orthorhombic AgRb2PS4 (Ibam) by r²SCAN+rVV10 -> cell volume V (32 atoms) 875.8 Å³
Ba4BiTe2Br (I4/mmm) by r2SCAN -> unit cell volume (16 atoms) 700.2 Å³
monoclinic GaAl5NP3As2 (Pm) by PET-MAD-S 1.6 (machine-learned potential) -> conventional cell volume (Z = 1) 231.3 Å³
NbWMo2C2 (P21) by PBEsol -> conventional cell volume (12 atoms) 150.6 Å³
orthorhombic InNi6Mg5 (Cmmm) by r2SCAN -> cell volume V (24 atoms) 335.0 Å³, volume per atom 13.96 Å³
triclinic Co8O19P4Cl (P1) by r²SCAN+U -> volume of the unit cell (32 atoms) 381.4 Å³, volume per atom 11.92 Å³
trigonal PbCNI (P3m1) by optB86b-vdW -> conventional cell volume 115.5 Å³, number of formula units Z 1
wurtzite zinc selenide by SevenNet-0 (machine-learned potential) -> volume of the conventional unit cell 94.80 Å³, number of formula units Z 2